triclinic PbC2NH8I2Br [P1] was studied in DD-RSH-CAM with spin-orbit coupling, where its calculated DD-RSH-CAM direct–fundamental gap difference E_g,dir − E_g equals 0.00 eV.

Within DD-RSH-CAM with spin-orbit coupling, monoclinic Zn2HfTiN4 [Pc] is found to have a calculated DD-RSH-CAM direct–fundamental gap difference E_g,dir − E_g of 0.58 eV.

orthorhombic diniobium pentoxide [Pbam] was studied in DD-RSH-CAM with spin-orbit coupling, where its calculated DD-RSH-CAM direct–fundamental gap difference E_g,dir − E_g equals 0.02 eV.

Within DD-RSH-CAM with spin-orbit coupling, corundum-type Mg4Ta2O9 [P-3c1] is found to have a calculated DD-RSH-CAM direct–fundamental gap difference E_g,dir − E_g of 0.00 eV.